Calculated properties

Calculations on intermetallic Ti2Sn in P6_3/mmc, No. 194 (at 8 GPa) with r²SCAN yield a wavenumber of the lowest-lying optical phonon at the Brillouin zone centre (negative if imaginary) of 78.45 1/cm. Calculations on Fe2GeS4 in I-42m with GGA-PBEsol yield a wavenumber of the lowest-lying optical phonon at the Brillouin zone centre (negative if imaginary) of 103.7 1/cm. Calculations on Bi2SiO5 in Cmc21 with r²SCAN yield a wavenumber of the lowest-lying optical phonon at the Brillouin zone centre (negative if imaginary) of 55.48 1/cm, a ⟨ε∞⟩ of 4.551 and a directionally averaged long-wavelength refractive index of 2.133. Calculations on copper aluminum diselenide in P3m1, No. 156 with rev-vdW-DF2 yield a wavenumber of the lowest-lying optical phonon at the Brillouin zone centre (negative if imaginary) of 41.18 1/cm. With GGA-PBEsol, we obtain for intermetallic Au3Ag2In in P-6m2, No. 187 (+0.75% shear strain between [11-20] and [0001]) a wavenumber of the lowest-lying optical phonon at the Brillouin zone centre (negative if imaginary) of 32.02 1/cm. With HSE, we obtain for Cu3Au-type Ni3Sn (+1.6% uniaxial strain along [001]) a wavenumber of the lowest-lying optical phonon at the Brillouin zone centre (negative if imaginary) of 137.1 1/cm. Calculations on Cs2LaAgBr6 (cesium lanthanum silver bromide) in Fm-3m, No. 225 with GGA-PBEsol yield a wavenumber of the lowest-lying optical phonon at the Brillouin zone centre (negative if imaginary) of -25.20 1/cm, a ⟨ε∞⟩ of 3.669, a directionally averaged long-wavelength refractive index of 1.915 and a signed birefringence (nε − nω) of 0.000. Calculations on intermetallic La2AgIn3 in P3m1, No. 156 (at 1.5 GPa) with PET-MAD-S 1.6 (machine-learned potential) yield a wavenumber of the lowest-lying optical phonon at the Brillouin zone centre (negative if imaginary) of 77.54 1/cm.